Compound & Symmetry & Case & Functional & Remark & Result \\
\hline
H3ISi & Pmn2_1, No. 31 & at 3 GPa & DD-r2SCANH & - & calculated E_gap 4.7 eV \\
InNi6Sb & Pmm2, No. 25 & - & r2SCAN & - & L* value 79; CIELAB red-green coordinate a* 0.00; b* 11; chroma in the CIE L*a*b* colour space 11 \\
Al3PdSr2 & P6_3/mmc, No. 194 & - & r2SCAN & - & dip position in the reflection spectrum 630 nm; reflectance at the dip 50 % \\
Ag2CrIO6 & R3, No. 146 & - & r2SCAN & - & position of the strongest infrared absorption line 452 cm⁻¹; maximum IR mode intensity 2132 km/mol per formula unit; ΣI_IR/V (all modes) 39.34 km/mol per Å³; fraction of the total IR intensity in the strongest line 42 %; maximum phonon frequency ω_max at the Gamma point (no NAC) 636 cm⁻¹ \\
CrFeMgO4 & P4_122, No. 91 & - & r2SCAN+U & - & Fe 3d PDOS per atom integrated over occupied states 5.6; occupied Fe 3d band center relative to the valence band maximum -6.25 eV; Cr 3d PDOS per atom integrated over occupied states 4.1; occupied Cr 3d band center relative to the valence band maximum -2.24 eV; O 2p PDOS per atom integrated over occupied states 5.2; occupied O 2p band center relative to the valence band maximum -3.50 eV \\
F6H6O2U & C2/m, No. 12 & - & r2SCAN+rVV10 & - & magnetization M 0.1 μ_B/atom \\
SrCaGa4O8 & Imm2 & - & r2SCAN & - & max. thickness-shear k² 6.3 %; maximum e_31,f 0.94 C m⁻²; max. energy harvesting FoM 8.6 GPa \\
B8Cr3V9 & P2/m, No. 10 & - & r2SCAN & - & density of states at the Fermi energy 0.33 per eV per atom \\
chalcopyrite BeN2Si(110) surface & - & top layer BeN2Si, then BeN2Si & r2SCAN & - & calculated surface electronic gap 3.21 eV \\
AgAsSeO6 & P312 & holes & HSE06 with spin–orbit coupling & - & (PF/τ)_max (300 K) 46 ×10¹⁰ W/(m K² s); (PF/τ)_max (600 K) 77 ×10¹⁰ W/(m K² s); (PF/τ)_max (900 K) 88 ×10¹⁰ W/(m K² s) \\
GeO & Imm2, No. 44 & - & r2SCAN+rVV10 & - & average electron effective mass 0.80 m₀ \\
LiNpRbS3 & Cmcm, No. 63 & - & r2SCAN+rVV10 & - & energy separation to the next valence band of the same spin 0.03 eV \\
Al12O19Sr & P6_3mc, No. 186 & - & r2SCAN & - & max. EO coefficient r_ij 1.23 pm/V; maximum electro-optic figure of merit n³r 6.61 pm/V; max. EO figure of merit n³r/ε_r (ε_r parallel to the field) 0.53 pm/V \\
Au2Ca2Pb & P4/mbm, No. 127 & - & r2SCAN & - & G 22 GPa; Young's modulus E 58 GPa \\
wurtzite AlN & P6_3mc, No. 186 & yttrium–hafnium complex (Y_Al–Hf_Al) & PBE0 & - & (0/+) thermodynamic transition level above the valence band edge 4.91 eV; acceptor ionization energy (−/0) 5.56 eV \\
film of Na(100) on PrN(100) & - & - & r2SCAN+rVV10 & this method failed a lab check: work of separation & interface separation energy 0.55 J/m² \\
CsF2Li & C2/c, No. 15 & - & r2SCAN & - & energy above the hull (EAH) 0.0 meV atom⁻¹; atomisation energy per atom 4.02 eV atom⁻¹; mass density 4.17 g/cm³ \\
C7H18N2O6 & P2_1, No. 4 & - & r2SCAN+rVV10 & - & Pugh's ratio B/G 3.71; longitudinal acoustic velocity 4.34 km s⁻¹; shear wave velocity 1.93 km s⁻¹; average sound speed v_avg 2.18 km s⁻¹; Debye temperature T_D 322 K; theoretical minimum κ_L 1.1 W/mK \\
GaS4Sc8 & I4/m, No. 87 & - & r2SCAN & - & incompressibility 83 GPa \\
TlPuSiS4 & P-1 & - & r2SCAN+rVV10 shifted to the HSE06 gap & - & E_onset (direct absorption, α = 1/μm) 2.86 eV; calculated energy difference ΔE (absorption onset minus band gap) 0.11 eV; E_onset (direct absorption, α = 10/μm) 4.48 eV; α_dir(589 nm) 0.00 per μm; ideal solar cell efficiency for a 0.5 μm thick absorber with direct absorption only 5.9 % \\
CeCsS2 & R-3m, No. 166 & - & HSE06 & - & calculated minimum direct band gap 2.83 eV \\
Y2Ge & Amm2 & - & r2SCAN & - & magnetization M 0.2 μ_B/atom \\
CsO2Sc & R-3m, No. 166 & - & SG4 & - & calculated E_gap 2.1 eV \\
rhombohedral LaGaO3 & R-3c & N on O's site & r2SCAN with HSE06 band edges & - & emission FWHM at room temperature for electron capture in charge state 0 0.60 eV \\